crystal & space group & theory & result \\
\hline
Co3MoRu3Ti & P4mm & DFT (PBEsol) & unit cell volume 99.71 Å³; number of atoms in the cell 8 \\
ordered Ga0.25Al0.75 & I4/mmm & r2SCAN meta-GGA & unit cell volume 129.2 Å³; number of atoms in the cell 8; volume per atom 16.15 Å³ \\
ZnIn2GeN4 & Pc & r2SCAN+rVV10 & unit cell volume 211.5 Å³; number of formula units Z 2 \\
Ge3Si & P63mc & r2SCAN meta-GGA & unit cell volume 176.8 Å³; number of formula units Z 2 \\
FeIrMn2 & Fm-3m & DFT (PBE) & unit cell volume 203.7 Å³; number of formula units Z 4; volume per atom 12.73 Å³ \\
CsRb3Cl4 & Im-3m & vdW-DF-cx & unit cell volume 479.8 Å³; number of atoms in the cell 16; volume per atom 29.99 Å³ \\
Cu2O & Pn-3m & PET-MAD-S 1.6 (machine-learned potential) & unit cell volume 76.31 Å³; number of atoms in the cell 6 \\
Ga3La & P63/mmc & r2SCAN meta-GGA & unit cell volume (8 atoms) 173.0 Å³ \\
MoNb & P2/m & PET-OMat-S (machine-learned potential) & unit cell volume 101.7 Å³; number of formula units Z 3; volume per atom 16.95 Å³ \\
Pd3NiSb12 & R-3 & DFT (PBE) & unit cell volume (hexagonal axes, Z = 3) 1279 Å³ \\
Cs2I6SbTl & Fm-3m & HSE06 hybrid DFT & unit cell volume (40 atoms) 2047 Å³ \\
zinc blende PbSe & - & rev-vdW-DF2 & unit cell volume (Z = 4) 320.3 Å³ \\
BaLaPt2Bi2 & P-3m1 & DFT (PBEsol) & unit cell volume 168.7 Å³; number of atoms in the cell 6 \\
BiSe & Pnnm & r2SCAN+rVV10 & unit cell volume 241.7 Å³; number of formula units Z 4; volume per atom 30.21 Å³ \\
Rh & - & DFT (PBE) & unit cell volume 56.19 Å³; number of atoms in the cell 4; volume per atom 14.05 Å³ \\
GeKSe3Tl & C2/m & r2SCAN+rVV10 & unit cell volume (Z = 4) 721.2 Å³ \\
Cs2HgK2Sb2 & R-3m & DFT-LDA & unit cell volume (hexagonal axes) 934.2 Å³; number of atoms in the cell 21; volume per atom 44.49 Å³ \\
Cu2GaTi & P63/mmc & rev-vdW-DF2 & unit cell volume (8 atoms) 111.5 Å³ \\
O6PtSc2Sn & R3 & r2SCAN meta-GGA & unit cell volume (hexagonal axes, 30 atoms) 366.6 Å³ \\
RbS2Y & R-3m & MACE-MPA-0 (machine-learned potential) & unit cell volume (hexagonal axes, Z = 3) 334.7 Å³ \\
Al2SiTe & I-42d & DFT (PBEsol) & unit cell volume (16 atoms) 419.6 Å³ \\
AgLuS3Zn & R3m & r2SCAN meta-GGA & unit cell volume (hexagonal axes) 803.2 Å³; number of atoms in the cell 36 \\
FrAu3Se2 & C2/m & PET-MAD-S 1.6 (machine-learned potential) & unit cell volume 380.6 Å³; number of atoms in the cell 12 \\
MnNiSn & P63/mmc & DFT (PBEsol) & unit cell volume (6 atoms) 86.24 Å³ \\